Calculated properties

triclinic PtFe2Ni3 (P1) was studied in DFT-PBEsol, where its unit cell volume (Z = 1) equals 69.43 Å³.

Within DFT-r2SCAN, tetragonal VMo2HfC4 (P4/mmm) is found to have a cell volume V (8 atoms) of 84.13 Å³.

Within DFT-r2SCAN, CdAl2Se4 (Fd-3m) is found to have a unit-cell volume of 1283 Å³ and a number of formula units Z of 8.

monoclinic Sr2Ba2AsSbBr2 (P2/m) was studied in DFT-HSE06, where its unit cell volume equals 308.9 Å³ and its number of formula units Z equals 1.

Within DFT-PBE, cubic ThSb (Pm-3m) is found to have a unit cell volume (Z = 1) of 57.56 Å³.

Within r2SCAN+rVV10, B2 CoTi (Pm-3m) is found to have a volume of the unit cell of 26.45 Å³, a number of formula units Z of 1 and a volume per atom of 13.23 Å³.

Within DFT-r2SCAN, hexagonal AlSr2SbO6 (P63mc) is found to have a unit cell volume (20 atoms) of 251.8 Å³.

monoclinic RhSeF (C2/m) was studied in r2SCAN+rVV10, where its conventional cell volume equals 200.3 Å³ and its number of atoms in the cell equals 12.

Within DFT-r2SCAN, Ruddlesden-Popper SrLa2Al2O7 (I4/mmm) is found to have a conventional cell volume (24 atoms) of 289.2 Å³ and a volume per atom of 12.05 Å³.

Within DFT-r2SCAN, KGaAl2Te4 (C2/c) is found to have a volume of the conventional unit cell of 2276 Å³ and a number of formula units Z of 8.

Fe2Se2S (C2) was studied in SevenNet-0 (machine-learned potential) (remark: doubtful: it relaxed to a cell whose proportions differ from the given one's by over 8%), where its unit cell volume equals 315.5 Å³ and its number of atoms in the cell equals 20.

tetragonal TaNi2Si (P4mm) was studied in DFT-PBE, where its unit cell volume equals 51.55 Å³, its number of atoms in the cell equals 4 and its volume per atom equals 12.89 Å³.